Simulation summary

Compound & Space group & Case & Functional & Remark & Calculated E$_{g}$ [eV] \\
\hline
Sn$_{7}$S$_{6}$Se & R$\bar{3}$ & - & HSE06 & - & 0.00 \\
GaSi3Sb & Cc & - & HSE06 with spin-orbit coupling & - & 0.82 \\
Nb$_{4}$NiAs & P4/mcc & (101)-oriented surface, 7.8 Å film & PBEsol & - & 0.00 \\
BaIrPtSe$_{6}$ & P312 & - & HSE06 & - & 0.00 \\
Ca$_{2}$MgS$_{3}$ & P$\bar{3}$m1 & - & BLYP & - & 2.72 \\
WOs3 & P63/mmc & - & r2SCAN & - & 0.00 \\
Nb3V3RhGa & R3 & - & PBEsol & - & 0.00 \\
Ta$_{2}$Rh$_{2}$GaAl & P$\bar{6}$m2 & - & optPBE-vdW & - & 0.00 \\
HfPdSi & P$\bar{6}$2m & - & HSE06 & - & 0.00 \\
CaNTe & P2$_{1}$/c & - & HSE06 & - & 2.38 \\
Dy$_{2}$Ti$_{3}$Si$_{4}$ & P4$_{1}$2$_{1}$2 & - & r2SCAN & 4f levels left out & 0.00 \\
Sr$_{2}$ScAlO$_{5}$ & Ima2 & - & HSE06 & - & 4.91 \\